Simulation summary

Compound & Space group & Theory & Result \\
\hline
Mg2Ge2AsP3 & C2 & DFT-r2SCAN & unit-cell volume 362.6 Å³; number of atoms in the cell 16 \\
NbMg2ScC & P3m1 & DFT-r2SCAN & unit-cell volume (Z = 1) 91.80 Å³; volume per atom 18.36 Å³ \\
Li17MnTiTa17O36 & Cm & HSEsol & unit-cell volume (Z = 2) 1338 Å³ \\
CdAg2SiS4 & Pmn2_1 & PET-OMat-S (machine-learned potential) & unit-cell volume (Z = 2) 364.7 Å³; volume per atom 22.79 Å³ \\
Ge2STe & Pm & DFT-PBEsol & unit-cell volume 96.12 Å³; number of formula units Z 1 \\
HfLu2O4S & Cmcm & DFT-r2SCAN & unit-cell volume 439.7 Å³; number of atoms in the cell 32 \\
Ga2NiRh3 & P4/mmm & r²SCAN+rVV10 & unit-cell volume (Z = 1) 78.21 Å³ \\
GdIr4Zn & Cmmm & DFT-r2SCAN & unit-cell volume (Z = 2) 204.0 Å³ \\
ScYAl2O6 & P4/mmm & MACE-MPA-0 (machine-learned potential) & unit-cell volume 99.09 Å³; number of formula units Z 1 \\
Sr19O22 & P4/mmm & DFT-r2SCAN & unit-cell volume 710.9 Å³; number of formula units Z 1 \\
PbSc3C & Pm-3m & DFT-PBE & unit-cell volume 94.59 Å³; number of atoms in the cell 5 \\
Ga3AlBa2O8 & P3 & DFT-HSE06 & unit-cell volume 220.2 Å³; number of formula units Z 1 \\
Ga2AgLa & Cmcm & DFT-HSE06 & unit-cell volume (Z = 4) 345.9 Å³ \\
NbO4Cl & C2 & r²SCAN+rVV10 & unit-cell volume (12 atoms) 181.6 Å³ \\
SnPbTe2 & Pmm2 & CHGNet 0.3.0 (machine-learned potential) & unit-cell volume (4 atoms) 138.5 Å³ \\
B20 CrGe & P213 & DFT-PBEsol & unit-cell volume 103.8 Å³; number of atoms in the cell 8 \\